Task: estimate the HSE06 result for BaCuSi2P3 (P21/m, no. 11).
Answer: electronic dielectric constant 8.80, refractive index 2.97, Δn 0.541, optical reflectivity at photon energies below E_g 0.246 and α_el 26.4 Å³ per formula unit

Q: What does HSE06 give for Ca2InIrO6 (P21/c, no. 14)?
A: The electronic dielectric constant is 5.14, the refractive index is 2.27, the Δn is 0.101, the optical reflectivity at photon energies below E_g is 0.151 and the α_el is 16.9 Å³ per formula unit.

Task: estimate the HSE06 result for Bi2OS2 (Cmc21).
Answer: electronic dielectric constant 9.43, refractive index 3.07, Δn 0.417, optical reflectivity at photon energies below E_g 0.259 and α_el 20.0 Å³ per formula unit

Task: estimate the r2SCAN result for Ca2ScSbO6 (C2/m, no. 12).
Answer: electronic dielectric constant 3.87, ionic dielectric constant 19.5, refractive index 1.97, Δn 0.014, optical reflectivity at photon energies below E_g 0.106 and α_el 14.3 Å³ per formula unit

Task: estimate the HSE06 result for Li2UN2 (P-3m1, no. 164).
Answer: electronic dielectric constant 7.59, refractive index 2.75, Δn 0.659, optical reflectivity at photon energies below E_g 0.218 and α_el 9.62 Å³ per formula unit

Q: What does HSE06 give for Zn3BeS4 (R3m)?
A: The electronic dielectric constant is 5.08, the refractive index is 2.25, the Δn is 0.006, the optical reflectivity at photon energies below E_g is 0.149 and the α_el is 20.1 Å³ per formula unit.

Task: estimate the r2SCAN result for LaGeS3 (P21/c, no. 14).
Answer: electronic dielectric constant 6.34, ionic dielectric constant 9.04, refractive index 2.52, Δn 0.051, optical reflectivity at photon energies below E_g 0.186 and α_el 18.4 Å³ per formula unit

Q: What does r2SCAN give for Sr3Sc2O5Se (P4/mmm, no. 123)?
A: The electronic dielectric constant is 4.36, the refractive index is 2.09, the Δn is 0.005, the optical reflectivity at photon energies below E_g is 0.124, the α_el is 23.0 Å³ per formula unit and the frequency of the highest polar LO mode is 811 cm^-1.

Task: estimate the r2SCAN result for γ-Ca2SiO4.
Answer: electronic dielectric constant 2.82, ionic dielectric constant 4.80, refractive index 1.68, Δn 0.018, optical reflectivity at photon energies below E_g 0.064 and α_el 8.65 Å³ per formula unit
Experiment gives Ca2SiO4 (Pnma) a refractive index of 1.654 (γ, at 589 nm, greatest principal value) and a size of the birefringence of 0.012 (γ).

Task: estimate the HSE06 result for SrAgF6 (P-1, no. 2).
Answer: electronic dielectric constant 3.73, refractive index 1.93, Δn 0.498, optical reflectivity at photon energies below E_g 0.101 and α_el 11.9 Å³ per formula unit

Task: estimate the r2SCAN result for La3PdGa5O14 (P321, no. 150) (remark: has imaginary modes).
Answer: electronic dielectric constant 4.25, refractive index 2.06, Δn 0.064, optical reflectivity at photon energies below E_g 0.120, α_el 37.6 Å³ per formula unit and frequency of the highest polar LO mode 755 cm^-1

Task: estimate the r²SCAN+U and HSE06 result for MnTi2O5 (Cmcm, no. 63).
Answer: electronic dielectric constant 4.81, ionic dielectric constant 18.8, refractive index 2.19, Δn 0.114, optical reflectivity at photon energies below E_g 0.140 and α_el 12.7 Å³ per formula unit

Task: estimate the r²SCAN+U and HSE06 result for CsK2Fe3(P2O7)2Cl (P-1, no. 2).
Answer: electronic dielectric constant 2.63, ionic dielectric constant 5.80, refractive index 1.62, Δn 0.052, optical reflectivity at photon energies below E_g 0.056 and α_el 31.5 Å³ per formula unit

Task: estimate the PBEsol+U result for SrFeIrO5 (P-1, no. 2).
Answer: electronic dielectric constant 11.9, ionic dielectric constant 9.62, refractive index 3.45, Δn 0.635, optical reflectivity at photon energies below E_g 0.303 and α_el 19.4 Å³ per formula unit

Task: estimate the r2SCAN result for ScAl9N10 (P3m1).
Answer: electronic dielectric constant 4.54, frequency of the lowest-lying optic mode at the zone centre 71 cm^-1 and maximum zone-center phonon frequency with LO-TO splitting 911 cm^-1

Q: What does r2SCAN give for YZrO3 (C2)?
A: The electronic dielectric constant is 6.65, the ionic dielectric constant is 16.6, the refractive index is 2.58, the Δn is 0.142, the optical reflectivity at photon energies below E_g is 0.195 and the α_el is 10.8 Å³ per formula unit.

Task: estimate the r2SCAN result for Cu6NbVSe8 (P-42m, no. 111).
Answer: electronic dielectric constant 7.33, ionic dielectric constant 0.34, refractive index 2.71, Δn 0.004, optical reflectivity at photon energies below E_g 0.212 and α_el 57.6 Å³ per formula unit

Task: estimate the r2SCAN result for tetragonal double perovskite Sr2CdWO6 (I4/m, no. 87) (remark: has imaginary modes).
Answer: electronic dielectric constant 4.32, refractive index 2.08, Δn 0.014, optical reflectivity at photon energies below E_g 0.123, α_el 17.1 Å³ per formula unit and frequency of the highest polar LO mode 757 cm^-1

Task: estimate the r2SCAN result for LiH2AsO4 (Pna21, no. 33).
Answer: electronic dielectric constant 2.40, ionic dielectric constant 2.72, refractive index 1.55, Δn 0.029, optical reflectivity at photon energies below E_g 0.047 and α_el 6.86 Å³ per formula unit

Q: What does HSE06, on the structure from r²SCAN+U give for Al2CrV3O12 (C2/m, no. 12)?
A: The electronic dielectric constant is 4.78.

Task: estimate the HSE06 result for LiBC (P63/mmc, no. 194).
Answer: electronic dielectric constant 9.33, refractive index 3.06, Δn 0.530, optical reflectivity at photon energies below E_g 0.257 and α_el 4.00 Å³ per formula unit

Task: estimate the r2SCAN result for BaLaScZrO6 (Pc, no. 7).
Answer: electronic dielectric constant 4.56, frequency of the lowest-lying optic mode at the zone centre 81 cm^-1, maximum zone-center phonon frequency with LO-TO splitting 762 cm^-1 and mean polar phonon frequency 155 cm^-1

Q: What does HSE06 give for Cs(NH3)NH2 (Pnma, no. 62)?
A: The electronic dielectric constant is 2.62, the refractive index is 1.62, the Δn is 0.080, the optical reflectivity at photon energies below E_g is 0.056 and the α_el is 7.94 Å³ per formula unit.

Q: What does HSE06 give for CuAu-ordered CuAlSe2?
A: The electronic dielectric constant is 5.84, the refractive index is 2.42, the Δn is 0.249, the optical reflectivity at photon energies below E_g is 0.172 and the α_el is 12.5 Å³ per formula unit.
When CuAlSe2 (I-42d) is measured, the electronic permittivity is 6.3 (298 K, from refractive index squared). When CuAlSe2 (chalcopyrite, I-42d) is measured, the refractive index is 2.6.

Task: estimate the HSE06 result for LiGe2N3 (Cmc21).
Answer: electronic dielectric constant 4.61, refractive index 2.15, Δn 0.052, optical reflectivity at photon energies below E_g 0.133 and α_el 8.65 Å³ per formula unit

Task: estimate the r²SCAN and r²SCAN+rVV10 result for LaRhTe (F-43m, no. 216).
Answer: electronic dielectric constant 14.9, ionic dielectric constant 7.23, refractive index 3.86, Δn 0.000, optical reflectivity at photon energies below E_g 0.346 and α_el 14.8 Å³ per formula unit

Task: estimate the r2SCAN result for Ge3P4 (P-43m, no. 215).
Answer: electronic dielectric constant 14.1, ionic dielectric constant 1.58, refractive index 3.75, Δn 0.000, optical reflectivity at photon energies below E_g 0.335 and α_el 27.7 Å³ per formula unit

Q: What does HSE06 give for LaZn2PN4 (I-42m, no. 121)?
A: The electronic dielectric constant is 5.81, the refractive index is 2.41, the Δn is 0.098, the optical reflectivity at photon energies below E_g is 0.171 and the α_el is 14.0 Å³ per formula unit.

Task: estimate the r²SCAN+U and HSE06 result for rutile-type FeF2.
Answer: electronic dielectric constant 2.39, ionic dielectric constant 4.25, refractive index 1.55, Δn 0.006, optical reflectivity at photon energies below E_g 0.046 and α_el 2.78 Å³ per formula unit
When it is measured, the refractive index is 1.524 (tetragonal, single crystal, at 589 nm, along c, 298 K).

Task: estimate the HSE06 result for AgTaP2O6(P2O7) (P212121).
Answer: electronic dielectric constant 2.85, refractive index 1.69, Δn 0.018, optical reflectivity at photon energies below E_g 0.065 and α_el 23.4 Å³ per formula unit

Q: What does HSEsol give for Ga2AlAs3 (C2)?
A: The electronic dielectric constant is 9.80, the frequency of the lowest-lying optic mode at the zone centre is 68 cm^-1 and the maximum zone-center phonon frequency with LO-TO splitting is 382 cm^-1.

Task: estimate the HSE06 result for CuScSnSeS2 (Cmcm, no. 63).
Answer: electronic dielectric constant 10.3, refractive index 3.21, Δn 0.245, optical reflectivity at photon energies below E_g 0.276 and α_el 22.3 Å³ per formula unit